Computed values

At the HSE06 hybrid DFT level, YTiF6 (Immm) shows a calculated minimum direct band gap of 3.12 eV.
According to GW (G0W0@r2SCAN), silver tetrachloropalladate(II) (Cmce) has a calculated minimum direct band gap of 2.83 eV, a quasiparticle renormalization factor Z at the VBM of 0.75, a quasiparticle renormalization factor Z at the CBM of 0.72, a calculated band gap including spin-orbit coupling of 2.68 eV and a calculated lowest direct bandgap including spin-orbit interaction of 2.81 eV.
According to GW (G0W0@r2SCAN), NbVO5 (Pnma) has a calculated minimum direct band gap of 3.54 eV, a quasiparticle renormalization factor Z at the VBM of 0.71, a quasiparticle renormalization factor Z at the CBM of 0.75, a calculated band gap including spin-orbit coupling of 3.50 eV and a calculated lowest direct bandgap including spin-orbit interaction of 3.54 eV.
According to HSE06 hybrid DFT, C12H9Cl3INO (P-1) has a calculated minimum direct band gap of 4.18 eV, a calculated band gap including spin-orbit coupling of 4.11 eV and a calculated lowest direct bandgap including spin-orbit interaction of 4.15 eV.
At the HSE06 hybrid DFT level, Cs2Ce2NpS6 (C2/m) shows a calculated minimum direct band gap of 2.40 eV.
At the HSE06 hybrid DFT level, Ba3Yb2O5Te (P4/mmm) shows a calculated minimum direct band gap of 3.01 eV.
At the HSE06 hybrid DFT level, manganomanganic oxide (I41/amd) shows a calculated minimum direct band gap of 2.95 eV.
According to HSE06 hybrid DFT, Ba2NiRhO6 (Fm-3m) has a calculated minimum direct band gap of 1.24 eV.